orthorhombic AlGaN$_{2}$(100) [wurtzite (11-20)] contacted by rhombohedral Zr$_{3}$O(0001); r²SCAN+rVV10 with HSE06 band edges (remark: this method failed a lab check: a barrier's change between two metals on one substrate); barrier height Φ$_{Bn}$ 1.64 eV; barrier height Φ$_{Bp}$ 2.75 eV
cubic Mg$_{2}$Ge(110) contacted by marcasite-type CuSe$_{2}$(010); r²SCAN+rVV10 with HSE06 band edges (remark: this method failed a lab check: a barrier's change between two metals on one substrate); barrier height Φ$_{Bn}$ 0.51 eV; barrier height Φ$_{Bp}$ -0.09 eV
Nb(110) on ZrO2(101) (tetragonal zirconia structure); r²SCAN+rVV10 with HSE06 band edges; barrier height Φ$_{Bn}$ 1.38 eV
cobalt replacing titanium at the interface of TiC(111) with 4H-SiC(0001), sheet concentration of 3.05×10¹⁴ atoms/cm²; HSE06 (remark: the cell has a built-in field; a lone dopant may differ; an idealized interface; the same calculation in r2SCAN failed its lab check on Si and Ge); n-type Schottky barrier height 0.94 eV; p-type SBH 2.20 eV
orthorhombic Sc$_{2}$Se$_{3}$(001) contacted by orthorhombic Nb$_{2}$B$_{3}$(010); r²SCAN+rVV10 with HSE06 band edges (remark: this method failed a lab check: a barrier's change between two metals on one substrate); barrier height Φ$_{Bn}$ 0.205 eV; barrier height Φ$_{Bp}$ 1.04 eV
RhSi on Si(001), with segregated Al; r²SCAN with HSE06 band edges (remark: this method failed its lab check); barrier height Φ$_{Bn}$ 0.66 eV; barrier height Φ$_{Bp}$ 0.45 eV
hexagonal MoTe$_{2}$(0001) contacted by body-centered tetragonal In(101); r²SCAN+rVV10 with HSE06 band edges (remark: this method failed a lab check: a barrier's change between two metals on one substrate); barrier height Φ$_{Bn}$ 0.22 eV; barrier height Φ$_{Bp}$ 0.99 eV
PtCoO2 on diamond(110); r²SCAN with HSE06 band edges (remark: this method failed its lab check); barrier height Φ$_{Bn}$ 3.05 eV; barrier height Φ$_{Bp}$ 2.24 eV